Simulation summary

[AFQMC on the volume (with the RPA's size correction and r2SCAN's curve)] inverse perovskite Sr3SbN: B_AFQMC = 51.6 GPa, volume from auxiliary-field quantum Monte Carlo = 27.63 Å^3/atom